Computed values

* tetragonal CuMn3Ni12 [P4/mmm, No. 123]: DFT (r2SCAN) energy above hull 17 meV/atom, cohesive energy 4.47 eV/atom, states at Fermi level 0.63 per eV per atom, unenhanced Sommerfeld coefficient 23.8 mJ/(mol K²), density 8.77 g/cm³
* Cu6NbWTe8 [P-4m2]: r2SCAN+rVV10 energy above hull 40 meV/atom, cohesive energy 3.92 eV/atom, states at Fermi level 0.32 per eV per atom, unenhanced Sommerfeld coefficient 12.0 mJ/(mol K²), density 6.87 g/cm³, formation energy with spin-orbit coupling -0.161 eV/atom